Computed values

Compound & Symmetry & Theory & Conventional cell volume (32 atoms) [Å³] \\
\hline
Co$_{10}$RhPd$_5$ & C222, orthorhombic & PET-OMat-S (machine-learned potential) & 404.1 \\